Calculated properties

Formula  Symmetry  Case  Functional  Magnetic moment [μB/atom]
MnAu₈Cu₂  C2/m  +1.5% biaxial strain in the (100) plane, other dimensions held  PBEsol  0.38